Simulation summary

At the r2SCAN level, tetragonal CaLa2S2F4 (space group I4/mmm) (for T = 300 K) shows an a-axis κph within one 100 nm crystallite of 3.4 W/mK, a b-axis κph within one 100 nm crystallite of 3.4 W/mK and a single-grain lattice thermal conductivity κl (c axis, 100 nm grain) of 1.7 W/mK. According to r2SCAN+rVV10 shifted to the HSE06 gap, orthorhombic gallium aluminum chloride GaAlCl4 (space group Pnna) has a long-wavelength index of refraction of 1.83, a high-frequency dielectric constant of 3.36, a refractive index at a wavelength of 589 nm of 1.88, a birefringence in the long-wavelength limit of 0.028, a birefringence at a wavelength of 589 nm of 0.030 and an Abbe coefficient of 27. At the r2SCAN level, tetragonal Al2GeS (space group I-42d) shows a refractive index for light polarized perpendicular to the c axis of 2.953 and a n (E ∥ c) of 3.045. According to r2SCAN+rVV10, trigonal thulium silver telluride TmAgTe2 (space group P-3m1) has a Vzz at the Ag nucleus of 0.06 ×10²¹ V/m², an Ag quadrupolar asymmetry parameter ηQ of 0.00, a Vzz at the Te nucleus of -0.40 ×10²¹ V/m² and a Te quadrupolar asymmetry parameter ηQ of 0.00. According to r2SCAN with HSE06 band edges, Y vacancy in Y4Ga2O9 (space group P21/c) (site 4e at 0.41 0.63 0.06) (remark: further charges may be stable) has a 0–0 transition energy for electron capture starting from charge state -2 of 3.40 eV, a reorganization energy for electron capture by the q = -2 defect of 1.27 eV, an average phonon energy ⟨ħω⟩ for electron trapping at a defect of charge -2 of 46 meV, a S (Huang–Rhys, lower bound) for e⁻ capture at q = -2 of 27.8, a classical energy barrier to non-radiative electron capture by the defect in charge state -2 of 0.89 eV and an Eem (radiative e⁻ capture, initial charge -2) of 2.13 eV. According to r2SCAN, paraelectric KH2AsO4 has an average volume of potassium atoms by Bader partitioning of 20.1 Å³, an average volume of hydrogen atoms by Bader partitioning of 1.2 Å³, an average volume of arsenic atoms by Bader partitioning of 8.0 Å³ and an average volume of oxygen atoms by Bader partitioning of 17.9 Å³. At the r2SCAN+rVV10 level, rhombohedral potassium actinium zirconium sulfide K3Ac3ZrS8 (space group R-3m) shows a NN Zr–S separation of 2.62 Å, a NN Ac–S separation of 2.95 Å and a NN K–S separation of 3.20 Å. At the r2SCAN with HSE06 band edges level, a substitutional Li impurity at the Ca site (Li_Ca) in orthorhombic Ca2VO4Cl (space group Pbcm) (Wyckoff 4d, x = 0.36, y = 0.53, z = 0.25) (remark: further charges may be stable) shows a 0–0 transition energy for electron capture starting from charge state 0 of 3.38 eV, a reorganization energy for electron capture by the q = 0 defect of 1.48 eV, an average phonon energy ⟨ħω⟩ for electron trapping at a defect of charge 0 of 34 meV, a S (Huang–Rhys, lower bound) for e⁻ capture at q = 0 of 43.0, a classical energy barrier to non-radiative electron capture by the defect in charge state 0 of 0.61 eV and an Eem (radiative e⁻ capture, initial charge 0) of 1.90 eV. At the r2SCAN level, Li2TaNbO6 (space group R3) (at 300 K) shows a κL,a of 4.4 W/mK, a phonon thermal conductivity along b of 4.4 W/mK and a LTC along the c-axis of 5.9 W/mK. At the r2SCAN level, orthorhombic barium platinum iridium nitride Ba2PtIrN2 (space group Pmmm) shows a Vzz at the Ba nucleus of -15.5 ×10²¹ V/m², a Ba quadrupolar asymmetry parameter ηQ of 0.01, a magnitude of e²qQ/h at the Ba site of 88.4 MHz and a Ba NQR frequency ν_NQR (highest line) of 44.2 MHz. According to PET-OMAD-S (machine-learned potential), half-Heusler TiCoAs (space group F-43m) has an isotropic shear modulus μ (Hill approximation) of 82.08 GPa, a Young's modulus (Voigt–Reuss–Hill average) of 207.4 GPa, a C11 of 251.2 GPa, a C12 of 93.42 GPa, a C44 of 84.27 GPa and a ν (Hill average) of 0.263. At the r2SCAN with HSE06 band edges level, F on O's site in Lu2Mo3O12 (space group Pbcn) (site 8d at 0.24 0.32 0.48, in the growth that favours it most) (remark: further charges may be stable) shows a defect formation energy at the valence band maximum (q = +1) of -2.12 eV and a defect formation energy at the valence band maximum (q = 0) of 1.95 eV.